First-principles data

## NaCu(SO4)2 (C2/m)
r2SCAN results
n-type DOS effective mass: 7.0 m_0
conduction band effective density of states Nc at room temperature: 4.6e+20 per cm³
E(next same-spin CB) − E(lowest CB): 0.07 eV
effective mass of a hole (m*h): 2.8 m_0
effective hole mass for density of states calculations: 3.3 m_0
effective density of states in the valence band at room temperature: 1.5e+20 per cm³

## Nb5Au2 (I4/mmm)
r²SCAN-L results
density of electronic states g(E) within roughly 0.2 eV on either side of the Fermi level: 0.974 states/eV per atom

## α-Ge, Ru(Ge), site fraction 1/54
PBEsol results
density of electronic states g(E) within roughly 0.4 eV on either side of the Fermi level: 0.113 states/eV per atom

## orthorhombic WMoRuRh (Pmmm, no. 47)
r2SCAN results
theoretical band gap with SOC: 0.00 eV